DFT results

Within DFT (r2SCAN), AgZnCr4Se8 [F-43m] (at 600 K) is found to have an ω at 50% κph accumulation (100 nm grains) of 43 cm^-1 and an ω at 90% κph accumulation (100 nm grains) of 123 cm^-1.
Within r²SCAN with HSE06 band edges, a Cu-on-Zn antisite in Ca3Cu2Zn2As4 [P-3m1, trigonal] (at the allowed chemical potentials that minimize its formation energy) (remark: Its formation energy is below zero at every Fermi level, so either the crystal takes up this defect in bulk, or a competing phase that would limit it isn't listed) is found to have a defect formation energy of the 0 charge state for EF at the valence band edge of -0.26 eV and a defect formation energy of the -1 charge state for EF at the valence band edge of -0.25 eV.
Y3Pt4Ga4 [Immm, orthorhombic] was studied in DFT (r2SCAN), where its DOS(EF) (with SOC) equals 0.52 per eV per atom.
BaSr2CaPt [P4/mmm, tetragonal] was studied in DFT (r2SCAN), where its ρλ figure of merit along the worst transport axis equals 36.3 ×10⁻¹⁶ Ω m² and its transport spin polarization equals -17 %.
Pm-3m LiTl(111) grown on P6_3/mmc Li3P(0001) was studied in r²SCAN+rVV10, where its shortest interatomic distance across the interface equals 2.51 angstrom and its interface dipole equals 0.84 eV.
Within r²SCAN+rVV10, the (11-20) surface of wurtsalt ZnZrN2 [P3m1] is found to have a surface energy per unit area of 1.85 J m⁻².
Fe2RuZnN [P4/mmm, tetragonal] was studied in DFT (r2SCAN), where its bare intraband plasma frequency ħω_p equals 3.17 eV, its minimum unscreened plasma energy over polarizations equals 2.10 eV, its lowest bulk plasmon energy equals 14.48 eV, its solar-weighted absorptance of an optically thick sample equals 45 %, its visible light transmittance of a 10 nm film equals 24 % and its bandwidth of hyperbolic dispersion equals 0.00 eV.
CdBeTe2 [Pna2_1, orthorhombic] was studied in r²SCAN+rVV10, where its shear modulus μ equals 24 GPa and its Young's modulus equals 62 GPa.
F on O's site in scheelite-type BaMoO4 [I41/a] was studied in r²SCAN with HSE06 band edges, where its unpaired-spin count for q = +1 equals 0.00, its unpaired-spin count for q = 0 equals 1 and its unpaired-spin count for q = -1 equals 0.00.
Ag2PbMgF6 [P2_1/c, monoclinic] was studied in DFT (r2SCAN), where its mean Bader charge on silver atoms equals 0.77 e, its mean Bader charge on lead atoms equals 1.60 e, its mean Bader charge on magnesium atoms equals 1.79 e and its mean Bader charge on fluorine atoms equals -0.82 e.
Sc7BCl12 [R3] was studied in hybrid DFT (HSE06), where its size of the largest magnetic moment inside any scandium atomic sphere equals 0.45 μ_B and its size of the largest magnetic moment inside any boron atomic sphere equals 0.12 μ_B.
Mg3NiAg2In3 [P-62m, hexagonal] was studied in DFT (r2SCAN), where its small-sphere absorption in water over the 400–700 nm range equals 9.7 μm²/μm³ and its small-sphere absorption in water over the 700–1350 nm range equals 4.3 μm²/μm³.
Sn at the In position in Ag2In2TeSe3 [C2, monoclinic] (at the allowed chemical potentials that minimize its formation energy) was studied in r²SCAN+rVV10 with HSE06 band edges, where its defect formation enthalpy with the Fermi energy at midgap equals 0.34 eV.
Cu6ThO8 [Fm-3m, cubic] (temperature: 300, grain: 50) was studied in Boltzmann equation in PET-MAD, on a structure that the potential relaxed and DFT didn't, where its average lattice thermal conductivity at 300 K from the Boltzmann transport equation with a machine-learned potential equals 9.76 W/(m·K), its MLIP-BTE lattice thermal conductivity κL in the best-conducting direction at 300 K equals 9.76 W/(m·K), its LTC in the most thermally resistive direction at 300 K from the phonon Boltzmann equation with MLIP force constants equals 9.76 W/(m·K), its ratio of maximum to minimum directional lattice thermal conductivity at 300 K from the Boltzmann transport equation with a machine learning interatomic potential equals 1.00, its average lattice thermal conductivity without isotope scattering at 300 K from the Boltzmann transport equation with a machine-learned interatomic potential equals 9.86 W/(m·K) and its average phonon linewidth as a percentage of frequency at 300 K from a BTE calculation with a machine learning potential (MLP) equals 1.77 %.
Within r²SCAN + spin-orbit coupling, CaRhIrO6 [P-31c] is found to have a m_orb(Rh) for M ∥ [120] of 0.087 μ_B.
Electrons in the conduction band of K2Cd(SeO3)2 [R-3m, rhombohedral] was studied in r²SCAN + spin-orbit coupling, where its maximum power factor per unit relaxation time (PF/τ) at 300 K equals 12 ×10¹⁰ W/(m K² s), its maximum power factor per unit relaxation time (PF/τ) at 600 K equals 21 ×10¹⁰ W/(m K² s) and its maximum power factor per unit relaxation time (PF/τ) at 900 K equals 26 ×10¹⁰ W/(m K² s).